Calculated properties

[r²SCAN+D4] WO2ClF [Cc, no. 9]: calculated electronic band gap of an unsupported layer = 2.88 eV